First-principles data

[HSE06 hybrid DFT] Ta28.57O71.43 glass (at.%), S-on-O substitution, mean over sites (remark: this method failed its lab check; a learned potential made the glass): effective U for charge state +1 = -0.87 eV, effective U for charge state 0 = 2.57 eV
[HSE06 hybrid DFT] Al40O60 glass (at.%), C-on-Al substitution, mean over sites (remark: this method failed its lab check; a learned potential made the glass): effective U for charge state 0 = -0.89 eV
[HSE06 hybrid DFT] La40O60 glass (at.%), Sb-on-La substitution, mean over sites (remark: this method failed its lab check; a learned potential made the glass): effective U for charge state +1 = -1.81 eV, effective U for charge state 0 = 2.49 eV